VASP (RPBE) run on Pt3In/Re(0001) at −1% strain, 200 °C finished: min. ΔEex with the 2nd layer = 1.06 eV, metal–CO stretching frequency for on-top CO = 428 cm-1, C-O stretch freq. (CO, top site) = 2047 cm-1, desorption temperature = 186 K, fractional coverage of CO = 0.00 ML
RPBE run on Ag3Pd overlayer on the Pd(111) substrate at 150 °C finished: min. ΔEex with the 2nd layer = 0.15 eV
Our DFT code (PBE) run on Os/Ru(0001), 200 °C, 100 Pa finished: min. ΔEex with the 2nd layer = -0.23 eV, activation energy of the reaction between O and H atoms = 1.56 eV, forward activation energy of the OH + H step = 0.84 eV, log10 t_clean (t_clean in seconds) = 3.86